Q: What does r²SCAN give for PrSn2 (space group Cmmm)?
A: The ω<sub>p</sub> is 4.4 eV, the rms electron speed at E<sub>F</sub> is 0.73 ×10⁶ m/s, the electronic density of states N(E<sub>F</sub>) for both spin directions is 0.40 per eV per atom, the electron-phonon coupling parameter λ<sub>ep</sub> is 0.47, the electron-phonon coupling parameter for transport is 0.49 and the phonon energy at which the cumulative transport electron-phonon coupling reaches half its total is 9.4 meV.

Q: What does r²SCAN give for SmPdSb2 (space group P4/nmm)?
A: The ω<sub>p</sub> is 4.3 eV, the rms electron speed at E<sub>F</sub> is 0.54 ×10⁶ m/s, the electronic density of states N(E<sub>F</sub>) for both spin directions is 0.57 per eV per atom, the electron-phonon coupling parameter λ<sub>ep</sub> is 0.81, the electron-phonon coupling parameter for transport is 0.79 and the phonon energy at which the cumulative transport electron-phonon coupling reaches half its total is 9.4 meV.

Task: estimate the GGA-PBEsol result for NiPt3 (space group P4/mmm).
Answer: majority-spin plasma energy 5.2 eV, majority-spin DOS at E<sub>F</sub> 0.72 per eV per atom, majority-spin electron–phonon coupling constant λ 0.30, λ<sub>tr</sub> (majority spin) 0.34 and ω<sub>p</sub> for minority-spin electrons 5.2 eV

Task: estimate the PBEsol + spin-orbit coupling result for TiNb<sub>5</sub>Ir<sub>2</sub> (space group P-4m2).
Answer: ω<sub>p</sub> 4.0 eV, rms electron speed at E<sub>F</sub> 0.42 ×10⁶ m/s, electronic density of states N(E<sub>F</sub>) for both spin directions 0.57 per eV per atom, electron-phonon coupling parameter λ<sub>ep</sub> 0.35, electron-phonon coupling parameter for transport 0.36 and phonon energy at which the cumulative transport electron-phonon coupling reaches half its total 20 meV

Q: What does r²SCAN give for CaLaPt2 (space group Amm2)?
A: The plasma frequency along the a axis is 4.3 eV, the ħω_p,b is 4.2 eV and the ω<sub>p</sub> (E ∥ c) is 3.6 eV.

Task: estimate the r²SCAN result for NbSiAs (space group P4/nmm).
Answer: plasma frequency along the a axis 2.2 eV and ω<sub>p</sub> (E ∥ c) 2.0 eV

Q: What does PBEsol + spin-orbit coupling give for TaGa<sub>2</sub>Al (space group I-4m2)?
A: The ω<sub>p</sub> is 1.9 eV, the rms electron speed at E<sub>F</sub> is 0.40 ×10⁶ m/s, the electronic density of states N(E<sub>F</sub>) for both spin directions is 0.14 per eV per atom, the electron-phonon coupling parameter λ<sub>ep</sub> is 0.09, the electron-phonon coupling parameter for transport is 0.10 and the phonon energy at which the cumulative transport electron-phonon coupling reaches half its total is 19 meV.

Task: estimate the PBEsol + spin-orbit coupling result for Hf (hafnium) (space group P6<sub>3</sub>/mmc).
Answer: ω<sub>p</sub> 4.4 eV, rms electron speed at E<sub>F</sub> 0.37 ×10⁶ m/s, electron–phonon coupling-weighted log-average phonon energy ħω_log 9.8 meV, Allen–Dynes root-mean-square phonon frequency ω<sub>2</sub> 11 meV, product λ⟨ω²⟩ of electron-phonon coupling strength and mean-square phonon energy 110 meV² and median phonon energy weighted by α²F(ω)/ω 11 meV

Task: estimate the r²SCAN result for NiCuSb<sub>2</sub> (space group P-3m1).
Answer: ω<sub>p</sub> 6.2 eV, rms electron speed at E<sub>F</sub> 0.88 ×10⁶ m/s, electronic density of states N(E<sub>F</sub>) for both spin directions 0.35 per eV per atom, electron-phonon coupling parameter λ<sub>ep</sub> 0.31, electron-phonon coupling parameter for transport 0.32 and phonon energy at which the cumulative transport electron-phonon coupling reaches half its total 14 meV

Task: estimate the GGA-PBEsol result for FeCo<sub>4</sub>Ni<sub>4</sub> (space group I4/mmm).
Answer: majority-spin plasma energy 5.2 eV, majority-spin DOS at E<sub>F</sub> 0.16 per eV per atom, majority-spin electron–phonon coupling constant λ 0.065, λ<sub>tr</sub> (majority spin) 0.061, ω<sub>p</sub> for minority-spin electrons 2.5 eV and minority-spin density of states at the Fermi level 0.70 per eV per atom

Task: estimate the r²SCAN result for cubic Laves phase LuAl<sub>2</sub>.
Answer: ω<sub>p</sub> 4.3 eV, rms electron speed at E<sub>F</sub> 0.50 ×10⁶ m/s, electronic density of states N(E<sub>F</sub>) for both spin directions 0.55 per eV per atom, electron-phonon coupling parameter λ<sub>ep</sub> 0.35, electron-phonon coupling parameter for transport 0.35 and phonon energy at which the cumulative transport electron-phonon coupling reaches half its total 22 meV

Q: What does r²SCAN give for HfZn2Sn (space group P4/mmm)?
A: The ω<sub>p</sub> is 5.9 eV, the rms electron speed at E<sub>F</sub> is 0.89 ×10⁶ m/s, the electron–phonon coupling-weighted log-average phonon energy ħω_log is 13 meV, the Allen–Dynes root-mean-square phonon frequency ω<sub>2</sub> is 15 meV, the product λ⟨ω²⟩ of electron-phonon coupling strength and mean-square phonon energy is 75 meV² and the median phonon energy weighted by α²F(ω)/ω is 14 meV.